Calculated properties

compound, space group, functional, result
Ce2CmN3, Immm, DFT-r2SCAN, resistivity times mean free path along worst axis 72.8 ×10⁻¹⁶ Ω m²
Y2PdAl6Si4 (yttrium palladium aluminum silicide), R-3m, DFT-r2SCAN, resistivity times mean free path along worst axis 86.1 ×10⁻¹⁶ Ω m²
intermetallic Pt2AuZn2, P4/mbm, DFT-r2SCAN, resistivity times mean free path along worst axis 12.8 ×10⁻¹⁶ Ω m²
RhPd5In6, Cmmm, DFT-r2SCAN, resistivity times mean free path along worst axis 11.6 ×10⁻¹⁶ Ω m²
Am3SbO3, C2/m, DFT-r2SCAN, resistivity times mean free path along worst axis 94.6 ×10⁻¹⁶ Ω m²; spin polarisation of current -55 %
intermetallic HfNbRu2, P4/mmm, DFT-r2SCAN, resistivity times mean free path along worst axis 12.1 ×10⁻¹⁶ Ω m²; spin polarisation of current 7 %
Y2In3Ge, Pmm2, DFT-r2SCAN, resistivity times mean free path along worst axis 21.7 ×10⁻¹⁶ Ω m²
Zr9Nb4O3 (zirconium niobium oxide), P63/mmc, DFT-r2SCAN, resistivity times mean free path along worst axis 33.1 ×10⁻¹⁶ Ω m²
CaGe2In3La2Pd, Amm2, DFT-r2SCAN, resistivity times mean free path along worst axis 33.8 ×10⁻¹⁶ Ω m²
intermetallic YPtAl6, P4/mmm, DFT-r2SCAN, resistivity times mean free path along worst axis 24.5 ×10⁻¹⁶ Ω m²
intermetallic La2YAg3, P4/mmm, DFT-r2SCAN, resistivity times mean free path along worst axis 17.3 ×10⁻¹⁶ Ω m²
intermetallic YMgNi2In4, Amm2, DFT-r2SCAN, resistivity times mean free path along worst axis 21.4 ×10⁻¹⁶ Ω m²
Sc5MgZn3, P63/mcm, DFT-r2SCAN, resistivity times mean free path along worst axis 23.2 ×10⁻¹⁶ Ω m²
intermetallic Ag3Au4Al2, C2/m, DFT-r2SCAN, resistivity times mean free path along worst axis 17.5 ×10⁻¹⁶ Ω m²
NbVMn, Amm2, DFT-r2SCAN, resistivity times mean free path along worst axis 35.1 ×10⁻¹⁶ Ω m²
SrCa2Cu2Ge2 (strontium calcium copper germanide), R-3m, DFT-r2SCAN, resistivity times mean free path along worst axis 59.1 ×10⁻¹⁶ Ω m²